At the DFT-r2SCAN level, Pd5GaSb [P4/mmm] shows a magnitude of the Sb quadrupole coupling constant of 98.0 MHz and a highest nuclear quadrupole resonance frequency of antimony of 29.4 MHz.